Computed values

When LiScUSe$_{4}$ (Imma) is calculated with r²SCAN+rVV10, the volume is 26.3 Å³/atom.

We ran DFT-HSE06 on a copper substitutional on vanadium in MgV$_{2}$O$_{4}$ (I4$_{1}$/amd) (1 of 8 replaced) and found that its substitution energy is 5.56 eV.

When a (10$\bar{1}$0)-oriented surface of TiNb$_{2}$Mo$_{4}$Al (R$\bar{3}$m) (film thickness 6.5 Å) is calculated with SCAN+rVV10, the work function is 4.08 eV.

When Co$_{3}$Cu$_{5}$ (P4/mmm) is calculated with SCAN+rVV10, the volume is 11.0 Å³/atom.

We ran DD-RSH-CAM on iron in an interstitial position in tetragonal zirconia and found that its transition level above valence band (+1/0) is 6.35 eV and its transition level below conduction band (+1/0) is 0.31 eV.

We ran r²SCAN+U on Mg$_{30}$CdFeO$_{32}$ (P4/mmm) and found that its shear modulus is 126 GPa and its Young's modulus is 303 GPa.

We ran r²SCAN+SOC on LiSmSe₂ (R-3m) and found that its density of states within about 0.2 eV of the Fermi level is 0.589 states/eV per atom, its largest spin moment on one atom is 5.014 μB and its largest orbital moment on one atom, in size is 0.531 μB.

We ran PET-MAD-S 1.6 (machine-learned potential) on La2Pd6SnGe (C2/m) and found that its energy of formation is -0.74 eV/atom.

When TiTa$_{2}$W$_{5}$ (I4/mmm) is calculated with DFT-r2SCAN (remark: metallic, and in good metals electrons carry most of the heat), the electronic thermal conductivity by Wiedemann Franz at 300 K is 77 W/(m K), the bulk over shear modulus is 3.51, the longitudinal sound speed is 4.59 km/s, the transverse sound speed is 2.09 km/s, the mean sound speed is 2.35 km/s, the Debye temperature is 276 K and the minimum lattice thermal conductivity is 0.76 W/(m K).

When PtTiGa (P6$_{3}$/mmc) is calculated with DFT-PBEsol, the volume is 15.1 Å³/atom.

When V6FeRu (Cmmm) is calculated with DFT-r2SCAN, the reflectance (450 nm) is 56 %, the reflectance (550 nm) is 62 %, the reflectance (633 nm) is 64 % and the reflectance (650 nm) is 65 %.

We ran HSEsol on a (010)-oriented surface of ordered In$_{0.4}$Ga$_{0.6}$P$_{0.2}$As$_{0.8}$ (Imm2) (film thickness 10.2 Å) and found that its calculated band gap is 1.15 eV.

When a native oxygen interstitial in Li$_{4}$GeO$_{4}$ (lithium orthogermanate) (Cmcm) is calculated with r²SCAN with HSE06 band edges (remark: further charges may be stable), the zero phonon line (hole capture at charge -2) is 3.63 eV, the relaxation energy (hole capture at charge -2) is 1.31 eV, the mean phonon energy (hole capture at charge -2) is 48 meV, the lower bound on the Huang Rhys factor (hole capture at charge -2) is 27.5, the classical barrier to nonradiative capture (hole capture at charge -2) is 1.03 eV and the emission peak if radiative (hole capture at charge -2) is 2.32 eV.

We ran DFT-r2SCAN on Cd$_{4}$Al$_{6}$O$_{12}$Te (I$\bar{4}$3m) and found that its band edge's slope at 300 K (conduction edge at a fixed lattice) is -0.27 meV/K, its band edge's zero point shift (conduction edge at a fixed lattice) is -115 meV and its band edge's shift at 300 K (conduction edge at a fixed lattice) is -167 meV.

When AlH$_{2}$P$_{3}$O$_{10}$ (P2$_{1}$/c) is calculated with DFT-r2SCAN, the elastic constant (C46) is -7.3 GPa.

We ran DFT-r2SCAN on ordered AgCl$_{0.75}$Br$_{0.25}$ (I$\bar{4}$2m) (ε = +1.5% along [001], all other strain components zero) and found that its mean distance to the nearest neighbour is 2.619 Å, its shortest distance from Ag to its first shell of neighbours is 2.605 Å and its longest distance from Ag to its first shell of neighbours is 2.713 Å.

We ran r²SCAN+rVV10 with HSE06 band edges on cubic CoSi(100)/cubic ZnGa$_{2}$O$_{4}$(100) (remark: this method failed a lab check: a barrier's change between two metals on one substrate) and found that its electron barrier is 1.13 eV and its hole barrier is 3.29 eV.

We ran DFT-r2SCAN on La2Ag3Al5 (P-4m2) and found that its wavelength (dip in reflectance) is 750 nm and its reflectance (dip in reflectance) is 58 %.

When a barium vacancy in hexagonal perovskite Ba$_{5}$Ta$_{4}$O$_{15}$ (1a site at x = 0, y = 0, z = 0, growth conditions giving the lowest defect formation energy) is calculated with r²SCAN with HSE06 band edges, the formation energy with Fermi level at valence band top (charge +2) is 3.03 eV, the formation energy with Fermi level at valence band top (charge -1) is 4.39 eV and the formation energy with Fermi level at valence band top (charge -2) is 5.38 eV.

When PaPdCu$_{4}$ (F$\bar{4}$3m) is calculated with DFT-r2SCAN, the volume is 14.4 Å³/atom.

When a niobium substitutional on scandium (4-fold site) in Sc$_{2}$CrC$_{2}$ (C2/m) (1 of 12 replaced) is calculated with DFT-PBEsol, the density of states within about 0.4 eV of the Fermi level is 0.589 states/eV per atom.

We ran DFT-PBEsol on a germanium substitutional on nickel in δ-Al$_{3}$Ni$_{2}$ (1 of 12 replaced) and found that its substitution energy is 1.88 eV.

We ran r²SCAN+U on KMn(CO$_{3}$)F (P$\bar{6}$c2) and found that its bulk modulus is 52 GPa.

We ran r²SCAN+rVV10 on CaZrSe$_{3}$ (calcium zirconium selenide) (P2/m) and found that its volume is 27.2 Å³/atom.

When ZrNbSn (I4/mmm) is calculated with DFT-r2SCAN, the calculated band gap is 0.00 eV.

We ran DFT-r2SCAN on Ba$_{2}$Au$_{3}$ZnGa$_{4}$ (P$\bar{4}$m2) and found that its resistivity times mean free path along worst axis is 31.3 ×10⁻¹⁶ Ω m².

We ran r²SCAN+rVV10 on K$_{2}$IrBr$_{6}$ (potassium hexabromoiridate(IV)) (Fm$\bar{3}$m) and found that its plasma frequency is 1.54 eV, its rms Fermi velocity is 2.30 ×10⁵ m/s, its resistivity times mean free path is 48.4 ×10⁻¹⁶ Ω m² and its spin polarisation of current is -100 %.

We ran DFT-r2SCAN on Rh$_{3}$InSnS$_{2}$ (R$\bar{3}$m) and found that its field gradient Vzz (Rh) is 2.98 ×10²¹ V/m², its field gradient's asymmetry (Rh) is 0.42, its field gradient Vzz (In) is -27.8 ×10²¹ V/m², its field gradient's asymmetry (In) is 0.00, its quadrupole coupling size (In) is 519 MHz and its highest NQR line (In) is 86.6 MHz.

When Th$_{3}$MoN$_{6}$ (Cmc2$_{1}$) is calculated with DFT-r2SCAN, the electron density of states mass is 5.4 m_e, the effective density of conduction states at 300 K is 3.1e+20 per cm³, the distance to the next conduction band is 0.00 eV, the hole mass is 2.0 m_e, the hole density of states mass is 3.8 m_e and the effective density of valence states at 300 K is 1.9e+20 per cm³.

When Sr vacancy in SrSi7N10 (Pc) is calculated with r²SCAN with HSE06 band edges, the zero phonon line (electron capture at charge -1) is 3.60 eV, the relaxation energy (electron capture at charge -1) is 0.88 eV, the mean phonon energy (electron capture at charge -1) is 92 meV, the classical barrier to nonradiative capture (electron capture at charge -1) is 2.10 eV, the emission peak if radiative (electron capture at charge -1) is 2.72 eV and the emission width at 300 K (electron capture at charge -1) is 0.69 eV.

We ran r²SCAN+rVV10 on CsK$_{4}$AuAs$_{2}$ (P6$_{3}$/mmc) and found that its energy of formation is -0.55 eV/atom.

We ran HSE06 + spin-orbit coupling on electrons in ZrSnS3 (Pnma) and found that its Seebeck coefficient at 300 K (doping 1e+18 per cm³) is -586 μV/K, its Seebeck coefficient at 300 K (doping 1e+19 per cm³) is -388 μV/K, its Seebeck coefficient at 300 K (doping 1e+20 per cm³) is -196 μV/K and its Seebeck coefficient at 300 K (doping 1e+21 per cm³) is -40 μV/K.